First-principles data

r²SCAN predicts that cubic MgNbOsAl (space group F-43m, no. 216) (at 600 kelvin) has a cubic forces at classical thermal displacements percent of harmonic of 15, a four phonon percent of heat carrying phonons scattering of 6 and a tunnelling percent of conductivity of 3.
r2SCAN+U predicts that monoclinic MnAuO3 (space group P21/m, no. 11) (at 600 kelvin) has a cubic forces at classical thermal displacements percent of harmonic of 20, a four phonon percent of heat carrying phonons scattering of 10 and a tunnelling percent of conductivity of 3.
r2SCAN+U predicts that monoclinic Fe2Ge3O8 (space group C2/m, no. 12) (at 600 kelvin) has a cubic forces at classical thermal displacements percent of harmonic of 18, a four phonon percent of heat carrying phonons scattering of 9 and a tunnelling percent of conductivity of 10.
r2SCAN+U predicts that trigonal NiPtIrO6 (space group P-31c, no. 163) (at 600 kelvin) has a cubic forces at classical thermal displacements percent of harmonic of 19, a four phonon percent of heat carrying phonons scattering of 10 and a tunnelling percent of conductivity of 6.
r2SCAN+rVV10 predicts that TiAt2 (space group P-3m1) (at 300 K) has a cubic forces at classical thermal displacements percent of harmonic of 23, a four phonon percent of heat carrying phonons scattering of 18 and a tunnelling percent of conductivity of 1.
r²SCAN predicts that monoclinic AuGeAs (space group C2, no. 5) (at 600 kelvin) has a cubic forces at classical thermal displacements percent of harmonic of 21, a four phonon percent of heat carrying phonons scattering of 14 and a tunnelling percent of conductivity of 1.
r2SCAN+U predicts that monoclinic MnPO4 (space group C2/c, no. 15) (at 300 kelvin) has a cubic forces at classical thermal displacements percent of harmonic of 13, a four phonon percent of heat carrying phonons scattering of 12 and a tunnelling percent of conductivity of 4.
r2SCAN+U gives rhombohedral FeF3 (space group R-3c, no. 167) (at 300 kelvin) a cubic forces at classical thermal displacements percent of harmonic of 20, a four phonon percent of heat carrying phonons scattering of 11 and a tunnelling percent of conductivity of 7.